Calculated properties

hybrid DFT (HSE06) gives AlTi$_{2}$VO$_{6}$ [P1] a calculated E$_{gap}$ of 1.61 eV.